Pbcn W2C(111) on I41md NbAs(001) | r²SCAN+rVV10 | minimum interfacial distance: 2.21 Å
monoclinic Pb2Ti3O8 in C2/m, H interstitial | the study of a defect in HSE06 (with r²SCAN+rVV10's lattice and size correction) | HSE06 acceptor ionisation energy of the defect, measured from the top of the valence band: 2.65 eV | formation energy of interstitial H⁺ at the valence band maximum (HSE06, relative to H2 gas): -1.00 eV
orthorhombic LaSc3Pt2 in Pmc2_1 | r²SCAN | total DOS at the Fermi energy calculated with SOC: 0.61 per eV per atom | binding energy per atom relative to free atoms (SOC included): 5.35 eV/atom
orthorhombic Ni2BiS in Pmma | r²SCAN+rVV10 | electronic density of states at the Fermi level N(E_F): 0.54 per eV per atom
monoclinic Hf2TaNbC4 in P2/m | r²SCAN | mean imaginary dielectric constant ε₂ due to interband transitions at wavelengths of 800 to 2500 nm: 14
orthorhombic RhSbS3 in Pnma, Rh antisite on the Sb site | r²SCAN with HSE06 band edges | E(0/1-) - E_VBM: 0.59 eV | E_CBM - E(0/1-): 0.65 eV | E(1-/2-) - E_VBM: 0.97 eV | E_CBM - E(1-/2-): 0.27 eV
trigonal Ta2Mo3VC3 in P3m1, on the lattice of Ta2Nb3VC3 | GGA-PBEsol | phonon-induced electrical resistivity parallel to the basal plane at room temperature: 28.34 μΩ·cm | c-axis ρ_e-ph at room temperature: 37.41 μΩ·cm | electron-phonon coupling parameter: 0.412 | average distance an electron travels between collisions at room temperature: 4.654 nm
monoclinic Ti8In2Sb in C2/m | r²SCAN | shear modulus G: 52.6 GPa | elastic modulus: 136 GPa | Poisson's ratio σ: 0.29 | mass density: 6.06 g/cm3 | incompressibility K: 108 GPa | A^U: 2.2
monoclinic SrBiAs in P2_1/m | r²SCAN+rVV10 | 44 component of the elastic stiffness tensor in Voigt notation: 12.4 GPa | 55 component of the elastic stiffness tensor in Voigt notation: 24.9 GPa | 66 component of the elastic stiffness tensor in Voigt notation: 32.5 GPa | 15 component of the elastic stiffness tensor in Voigt notation: -3.8 GPa | 25 component of the elastic stiffness tensor in Voigt notation: -0.4 GPa | 35 component of the elastic stiffness tensor in Voigt notation: 0.9 GPa
In3TiCl6 in P21/c | r²SCAN+U+rVV10 | energy above hull (E_hull): 6 meV per atom | mass density: 3.69 g/cm3
Ba2Au7Sb in P-4m2 | r²SCAN | electronic density of states at the Fermi level N(E_F): 0.30 per eV per atom
Ga2O3(0001) (corundum structure) with a Sn(100) overlayer | r²SCAN+rVV10 with HSE06 band edges | E_c − E_F at the interface: 1.12 eV
trigonal RbPu2Br6 in P-31m | r²SCAN+rVV10 | net magnetic moment μ: 0.0 μ_B/atom
monoclinic Bi2MnScO6 in P2_1/c | r²SCAN | mass density: 8.14 g/cm3 | formation energy ΔE_cp relative to the most competing phases: 71 meV per atom | atomization energy per atom: 4.96 eV/atom
trigonal CaMnTe2 in P-3m1 | r²SCAN + SOC | MAE/V: 0.075 MJ/m³ | E_MAE: 0.053 meV per magnetic atom
tetragonal AgBS2 in I-42d, at 300 K | r²SCAN | upper cut-off frequency enclosing 50% of the integrated spectral thermal conductivity κ(ω) for 100 nm grains: 63 cm⁻¹ | upper cut-off frequency enclosing 90% of the integrated spectral thermal conductivity κ(ω) for 100 nm grains: 329 cm⁻¹